DFT results

Calculations on NASICON-type lithium iron(III) phosphate with r2SCAN+U yield a formation energy per atom of -2.4 eV atom⁻¹.

With r2SCAN, we obtain for tetragonal Ga4InCu3Ca2 (P-4m2, #115) an unscreened intraband plasma energy of 5.93 eV, a lowest bare plasma energy over all polarisations of 5.25 eV, a lowest plasmon frequency of 12.92 eV, a plasmonic quality factor −ε_1/ε_2 at 633 nm of 0.61, a percentage of solar radiation absorbed by an opaque slab of 31 % and a light transmittance τ_v of a 10 nm layer of 33 %.

Calculations on monoclinic Sn2Na6Se7 (C2/c, #15) with HSE06 yield a calculated band gap of 2.4 eV.

Calculations on tetragonal SnPd5As (P4/mmm, #123) with r2SCAN yield a number of 4d electrons per palladium atom in filled states of 9.3, a band center ε_4d − E_F of occupied Pd states of -3.39 eV, a number of 5s electrons per tin atom in filled states of 1.4, a band center ε_5s − E_F of occupied Sn states of -8.21 eV, a number of 5p electrons per tin atom in filled states of 2.5 and a band center ε_5p − E_F of occupied Sn states of -4.35 eV.

With r2SCAN, we obtain for Y4Mg (I4/mmm) an unscreened intraband plasma energy of 2.76 eV, a lowest bare plasma energy over all polarisations of 1.38 eV, a lowest plasmon frequency of 11.92 eV, a percentage of solar radiation absorbed by an opaque slab of 45 %, a light transmittance τ_v of a 10 nm layer of 28 % and a bandwidth of hyperbolic dispersion of 0.00 eV.

With r2SCAN+rVV10, we obtain for rhombohedral AlCrBi2O6 (R3, #146) a formation energy per atom of -2.1 eV atom⁻¹.

Calculations on the V5Si3/Si(110) metal-semiconductor junction, with Sr segregation with r2SCAN with HSE06 band edges (remark: this method failed its lab check) yield an n-SBH of 0.23 eV and a p-SBH of 0.89 eV.

Calculations on triclinic C12H10AgN5O3 (P-1, #2) with r2SCAN+rVV10 yield an EFG V_zz (Ag) of -17.7 ×10²¹ V/m² and a quadrupole asymmetry parameter for silver of 0.29.

Calculations on orthorhombic GaCa3Ge3 (Imm2, #44) with r2SCAN yield a number of 4p electrons per germanium atom in filled states of 3.5 and a band center ε_4p − E_F of occupied Ge states of -2.85 eV.

Calculations on monolayer HfS2/ZrN(100) with r2SCAN+rVV10 yield a rigid work of separation of 1.774 J m⁻², an out-of-plane spacing between the 2D layer and the electrode of 2.683 angstrom, a WF of the contact of 2.151 eV and a change in vacuum level upon adsorption of the 2D material of 2.831 eV.

With r2SCAN, we obtain for tetragonal InAuBa2 (P4/mmm, #123) an absorptive part of the interband relative permittivity at 0.5 eV of 43, an absorptive part of the interband relative permittivity at 0.75 eV of 59, an absorptive part of the interband relative permittivity at 1 eV of 33, an absorptive part of the interband relative permittivity at 1.25 eV of 18, an absorptive part of the interband relative permittivity at 1.5 eV of 12 and an absorptive part of the interband relative permittivity at 2 eV of 5.9.

With r2SCAN+SOC, we obtain for cubic Zn2AgZr (Fm-3m, #225) a DOS near E_F (about ±0.2 eV) of 0.426 states/eV per atom and an average electron speed at the Fermi level of 5.421 10⁵ m/s.

Calculations on an indium-vacancy complex (In_Ge–Vac_Ge) in germanium with HSE06 yield a trap level E_t − E_v (0/-) of 0.13 eV, a trap depth E_c − E_t (0/-) of 0.61 eV, a trap level E_t − E_v (-/2-) of 0.37 eV, a trap depth E_c − E_t (-/2-) of 0.38 eV, a trap level E_t − E_v (2-/3-) of 0.58 eV and a trap depth E_c − E_t (2-/3-) of 0.17 eV.

With HSE06, we obtain for orthorhombic PdK2ICl3 (Amm2, #38) a calculated min. direct gap of 1.81 eV, a calculated SOC-corrected band gap of 1.71 eV and a calculated minimum vertical band gap in the presence of SOC of 1.77 eV.

With HSE06, we obtain for cubic CrRb2F6 (Fm-3m, #225) a calculated min. direct gap of 3.38 eV.

With r2SCAN, we obtain for orthorhombic MoHf5 (Cmmm, #65) a DOS near E_F (about ±0.4 eV) of 0.971 states/eV per atom.